[r2SCAN+rVV10] orthorhombic Na₂ZnPo₂ [Ibam, no. 72]: energy separation ΔE to the next valence band = 0.00 eV
[DFT-r2SCAN] half-Heusler HfPdSn [F-43m, no. 216], (110) face, terminated by HfPdSn over HfPdSn: perpendicular relaxation of the outermost hafnium atoms away from the slab's central plane = -0.12 angstrom, perpendicular relaxation of the outermost palladium atoms away from the slab's central plane = -0.10 angstrom, perpendicular relaxation of the outermost tin atoms away from the slab's central plane = 0.20 angstrom